DFT results

Formula & Space group & Case & Functional & Result & experimental value \\
\hline
cubic ruthenium tetraoxide & - & (111) in-plane biaxial strain of +2.4% & r2SCAN+D3(BJ) & energy relative to the unstrained structure 0.764 meV atom⁻¹; average in-plane normal stress (+ tensile, − compressive) 0.653 GPa & - \\
cesium nickel oxide Cs$_3$NiO$_3$ & P2$_1$/m & - & r2SCAN & theoretical density 4.52 g cm⁻³; decomposition energy (negative if stable) -2 meV atom⁻¹; crystal binding energy relative to isolated atoms 3.46 eV per atom & - \\
L12 scandium trialuminide & - & 5 GPa & PBE+D2 & computed band gap 0.00 eV & - \\
K2Ta2NiAs4 & C222 & - & r2SCAN+rVV10 & low-frequency dielectric constant 16.6 & - \\
intermetallic TmTl$_6$ & Fm$\bar{3}$m & - & PBEsol, quasi-harmonic to first order & average linear thermal expansion coefficient at 300 K (PBEsol) 19.9 ppm/K; average Grüneisen parameter at 300 K (PBEsol) 1.73; PBEsol thermal pressure coefficient at 300 K 2.53 MPa/K & - \\
ordered Na$_{0.75}$Li$_{0.25}$Cl & Pm$\bar{3}$m & - & PET-OMAD-S (machine-learned potential) & mean atomic volume 20.8 Å^3/atom & - \\
Tl2Pb6Te7 & Fm-3m & - & HSE06 & computed band gap 0.00 eV & - \\
PdHgCd2 & I4/mmm & - & r2SCAN & enthalpy of formation -0.18 eV per atom & - \\
nitrogen(IV) oxide (NO$_2$) & P1 & spin-restricted & r2SCAN+rVV10 & theoretical density 2.01 g cm⁻³; crystal binding energy relative to isolated atoms 3.64 eV per atom & NO2 (solid, Im-3): density = 1.979 g/cm³ (78 K) \\
magnesium iron chromium oxide Mg$_3$Fe$_9$Cr$_4$O$_{24}$ & P1 & - & r2SCAN & largest atomic magnetic moment 3.75 μB; magnetization 0.00 T; min(E$_{non}$-FM) − E$_{FM}$ -189 meV per magnetic atom & - \\
BaCd$_2$CTe & P3m1 & (11$\bar{2}$0) surface plane, 4.4 Å thin film & PET-MAD-S 1.6 (machine-learned potential) & specific surface energy 0.44 J/m2 & - \\
hexagonal LaBr3 & P63/m & - & time-dependent LDA & main peak position of the TDDFT energy-loss function 25.1 eV & - \\